Simulation summary

Compound  Symmetry  Case  Functional  Remark  Result
Li$_3$S$_2$Se$_2$V  Cmm2  -  r2SCAN+rVV10  -  principal EFG component V$_{zz}$ at the S site 1.10 ×10²¹ V/m²; quadrupole asymmetry parameter for sulfur 0.10; size of the S NMR quadrupolar coupling C$_Q$ 1.85 MHz; highest nuclear quadrupole resonance frequency of sulfur 0.927 MHz
Sc2Hf  C2/m  -  r2SCAN  -  total magnetic moment per atom 0.2 μ_B/atom
IrPdSi$_4$Y$_2$  Amm2  -  r2SCAN  -  ε$_2$ at 3 eV excluding the intraband (Drude) term 11; ε$_2$ at 5 eV excluding the intraband (Drude) term 7.6
wurtzite-stannite CdCu$_2$GeS$_4$  Pmn2$_1$  substitutional N impurity at the S site (N$_{\mathrm{S}}$), site 2a at 0 0.7 0.35  r2SCAN with HSE06 band edges  further charges may be stable  (0/-1) defect level above the top of the valence band 0.49 eV; (0/-1) defect level below the bottom of the conduction band 1.18 eV
CaPdSn$_3$  I4mm  -  r2SCAN  -  mean Bader basin volume V$_{Bader}$ of Ca 16.5 Å3; mean Bader basin volume V$_{Bader}$ of Pd 25.3 Å3; mean Bader basin volume V$_{Bader}$ of Sn 28.6 Å3
AgF$_6$PbRh  P4$_2$nm  -  r2SCAN  -  principal EFG component V$_{zz}$ at the Ag site -2.20 ×10²¹ V/m²; quadrupole asymmetry parameter for silver 0.72; principal EFG component V$_{zz}$ at the Pb site 7.32 ×10²¹ V/m²; quadrupole asymmetry parameter for lead 0.44; principal EFG component V$_{zz}$ at the Rh site 2.86 ×10²¹ V/m²; quadrupole asymmetry parameter for rhodium 0.10
BaPd$_2$S$_4$  P2$_1$/m  neutral vacancy on the Ba sublattice (V$_{\mathrm{Ba}}$), Ba-rich  r2SCAN  -  formation energy without structural relaxation 7.10 eV
GeS$_3$Sn  P2$_1$/c  vacancy on the Sn sublattice (V$_{\mathrm{Sn}}$)  HSE06  further charges may be stable  (+2/0) defect level below the bottom of the conduction band 1.87 eV; (0/-2) defect level below the bottom of the conduction band 1.71 eV